We ran r²SCAN on Cu2Ge3O8 (space group C2/m) and found that its stiffness matrix element C44 is 92.1 GPa, its stiffness matrix element C55 is 79.0 GPa, its stiffness matrix element C66 is 49.4 GPa, its stiffness matrix element C15 is 30.2 GPa, its stiffness matrix element C25 is 7.1 GPa and its stiffness matrix element C35 is -38.3 GPa.
We ran HSE on p-type transport in PrCoAl4 (space group Pmma) and found that its thermopower at 900 K for a doping level of 1e+18 cm⁻³ is -9 μV/K, its thermopower at 900 K for a doping level of 1e+19 cm⁻³ is -8 μV/K, its thermopower at 900 K for a doping level of 1e+20 cm⁻³ is -5 μV/K and its thermopower at 900 K for a doping level of 1e+21 cm⁻³ is 30 μV/K.
We ran PET-MAD-S 1.6 (machine-learned potential) on Nb4AgSnC2 (space group P-6m2) and found that its formation energy is -0.39 eV per atom.
When Zr2NbIr9 (space group P4/mmm) is calculated with r²SCAN, the ε′(633 nm) is 13 and the imaginary part of the dielectric constant at a wavelength of 633 nm is 22.
When SbO(AsO4) (space group P212121) (300 K) is calculated with r²SCAN, the median free path ℓ of the phonons that carry heat is 56 nm, the median speed of heat-carrying phonons is 2.9 km/s and the median heat-carrier lifetime is 18 ps.
When ZrPd6Pt2 (space group P42/mnm) is calculated with r²SCAN, the calculated band gap with SOC is 0.00 eV.
When SrCu3P2 (space group C2/m) is calculated with r²SCAN, the stiffness matrix element C44 is 48.9 GPa, the stiffness matrix element C55 is 59.9 GPa, the stiffness matrix element C66 is 46.6 GPa, the stiffness matrix element C15 is -14.6 GPa and the stiffness matrix element C25 is 5.5 GPa.
We ran r²SCAN on Ru2WGa (space group Fm-3m) and found that its ωp is 3.82 eV, its vF,rms is 2.83 ×10⁵ m/s, its resistivity–mean free path product (ρλ) is 10.9 ×10⁻¹⁶ Ω m² and its transport spin polarization is 31 %.
We ran r²SCAN on La2Rh5B4 (space group Fmmm) and found that its average interband contribution to Im(ε) in the 800–2500 nm range is 30.
We ran r2SCAN with HSE06 band edges on a substitutional Sn impurity at the Sb site in alpha-MgAgSb (defect formation energy minimized over growth conditions) and found that its energy of defect formation with the Fermi level at the gap centre is 0.70 eV.
We ran r²SCAN on CeHgSbO (space group P4/nmm) and found that its formation energy is -1.70 eV per atom.
We ran HSE06 with spin–orbit coupling on p-type transport in Ga2Te5 (space group I4/m) and found that its thermopower at 900 K for a doping level of 1e+18 cm⁻³ is 715 μV/K, its thermopower at 900 K for a doping level of 1e+19 cm⁻³ is 518 μV/K, its thermopower at 900 K for a doping level of 1e+20 cm⁻³ is 320 μV/K and its thermopower at 900 K for a doping level of 1e+21 cm⁻³ is 124 μV/K.
We ran r2SCAN, harmonic on CsPaO3 (space group Pm-3m) and found that its lowest optical phonon frequency ω_opt(Γ) in r2SCAN (< 0 if imaginary) is 111 cm-1, its highest Γ-point phonon frequency without LO-TO splitting (r2SCAN) is 326 cm-1, its minimum r2SCAN phonon frequency at cell-doubling zone-boundary points (negative if imaginary) is 78 cm-1, its phonon ω_min (r2SCAN, negative if imaginary, else 0) is 0 cm-1, its highest lattice vibrational frequency from the r2SCAN meta-GGA is 753 cm-1 and its r²SCAN mean phonon frequency is 232 cm-1.
When the (010) surface of SnIrS (space group P21/c) (outermost layer Sn, subsurface S) is calculated with r²SCAN, the Δz of surface Sn (positive away from the slab center) is 0.17 Å.
When CuHgSeCl (space group Pbam) is calculated with r²SCAN, the electron effective mass m* is 0.37 m₀.
When SmCuPb (space group P63/mmc) is calculated with r²SCAN, the DOS at the Fermi level (SOC included) is 0.29 per eV per atom.
We ran r2SCAN+rVV10 on SiBiP (space group P3m1) and found that its Si 3p orbital occupancy per atom is 2.5, its Bi 6s orbital occupancy per atom is 1.9, its occupied Bi 6s band center relative to the Fermi level is -10.83 eV, its Bi 6p orbital occupancy per atom is 3.0, its occupied Bi 6p band center relative to the Fermi level is -2.72 eV and its P 3p orbital occupancy per atom is 3.6.
We ran r²SCAN on HfFeGe2 (space group P4/nmm) and found that its Hf 5d orbital occupancy per atom is 3.2, its occupied Hf 5d band center relative to the Fermi level is -2.59 eV, its Fe 3d orbital occupancy per atom is 6.7, its occupied Fe 3d band center relative to the Fermi level is -2.91 eV, its Ge 4s orbital occupancy per atom is 1.3 and its occupied Ge 4s band center relative to the Fermi level is -8.94 eV.
We ran r2SCAN+rVV10 on orthorhombic SrCaSn(001) grown on hexagonal CdSe(0001)A and found that its ideal work of separation (W_sep) is 1.12 J/m^2, its shortest distance across the interface is 2.76 Å and its dipole potential step across the interface is -1.11 eV.
We ran r²SCAN on Ta2Ni9Cu (space group P4/mmm) and found that its magnetization is 0.037 T and its spin polarization at the Fermi level is -55 %.
We ran r2SCAN+rVV10 on BaCd2P2 (space group P-3m1) (300 K) and found that its cubic anharmonicity of the forces at classical thermal amplitudes as a percentage of the harmonic term is 22, its 4ph percentage of the scattering rate of heat-carrying modes is 17 and its coherences' conductivity κC as a percentage of total lattice thermal conductivity is 1.
When Zn vacancy in Zn4Te3Se (space group P-43m) (in the growth that favours it most) is calculated with r2SCAN+rVV10 with HSE06 band edges, the energy of defect formation with the Fermi level at the gap centre is 0.65 eV.
We ran r2SCAN+U on K4UTa3O12 (space group Im-3m) and found that its shortest Ta–O bond length is 1.95 Å, its shortest U–O bond length is 2.12 Å and its shortest K–O bond length is 2.88 Å.
We ran r²SCAN on Mg2SnGeN4 (space group I-42m) and found that its calculated band-gap energy is 1.69 eV.
When a substitutional Sn impurity at the Ti site (site 1 of 2) in HfTi2NbN4 (space group P4mm) (substitution level 1/8) is calculated with HSE (remark: doubtful: it includes the strain energy of another functional's geometry), the energy of substitution is 6.95 eV.
We ran r2SCAN+rVV10 with HSE06 band edges on Pm-3m TlBr(110) on F-43m AlSb(110) and found that its valence band step from AlSb to TlBr is -1.81 eV and its conduction band step from AlSb to TlBr is -1.51 eV.
We ran r²SCAN on Hf4Fe4Ge7 (space group I4/mmm) and found that its Hf 5d contribution to N(EF) in states per eV per Hf atom is 0.61, its Fe 3d contribution to N(EF) in states per eV per Fe atom is 0.72, its Ge 4s contribution to N(EF) in states per eV per Ge atom is 0.015 and its Ge 4p contribution to N(EF) in states per eV per Ge atom is 0.12.
We ran r2SCAN+U+rVV10 on In3Cr2Br9 (space group P3m1) and found that its E_hull is 37 meV atom⁻¹ and its mass per unit volume is 4.74 g/cm3.
When Hg4Te2SeS (space group I-42m) is calculated with HSE, the calculated band-gap energy is 0.00 eV.
When Al3BN2P2 (space group P-4m2) is calculated with r²SCAN, the lowest q = 0 optical phonon frequency ν_opt (minus sign if imaginary) is 184.8 cm-1.
When spinel Co3Se4 is calculated with r2SCAN and HSE06, the largest ωLO among the polar modes is 294 cm-1.
When AgMoPO4F2 (space group I-4) is calculated with r2SCAN+rVV10, the atomic volume is 14.3 Å³ per atom.